1. In2CrBr8 (space group C2/m): r²SCAN+U+rVV10 shifted to the HSE06 gap real part of the refractive index for E ∥ b at 589 nm 1.89, refractive index n at 42° from [100] (λ = 589 nm) 1.98, principal index of refraction at λ = 589 nm with vibration direction 43° from c 2.02
2. Cu3TaTeS3 (space group R3m): r2SCAN (remark: signs depend on the cell's orientation) d15 coefficient -2.6 pC/N, d22 coefficient -2.4 pC/N, d31 coefficient -1.7 pC/N, d33 coefficient 1.1 pC/N
3. Mn4ZrCaSi4 (space group No. 123): r2SCAN ρ 5.03 g cm⁻³, formation energy ΔEcp relative to the most competing phases 45 meV/atom, cohesive energy per atom 4.45 eV per atom, D(EF) 0.36 per eV per atom
4. InPt4Sm (space group No. 216), (110) facet, top layer a half layer of Pt, then SmPt2In: r2SCAN γ_avg 1.36 J/m2, half the trace of the mean surface stress tensor (tensile positive) 1.8 N/m
5. SnPt2Sc2 (space group No. 15): r2SCAN Sc 3d partial density of states at the Fermi level per eV per Sc atom 0.73, Pt 5d partial density of states at the Fermi level per eV per Pt atom 0.14, Sn 5s partial density of states at the Fermi level per eV per Sn atom 0.024, Sn 5p partial density of states at the Fermi level per eV per Sn atom 0.27
6. gahnite (Al2ZnO4), uniaxial [110] strain of +1%, laterally clamped: HSE06 calculated electronic band gap 5.83 eV
7. zinc-blende BN (110)/As2Se3 (010) heterojunction: r²SCAN+rVV10 with HSE06 band edges hole barrier from BN into As2Se3 -1.96 eV, electron barrier from As2Se3 into BN 1.87 eV
8. Co2HoGe2 (space group No. 139): r2SCAN absolute value of eQV_zz/h at the germanium nucleus 36.3 MHz, frequency of the uppermost Ge NQR line 6.05 MHz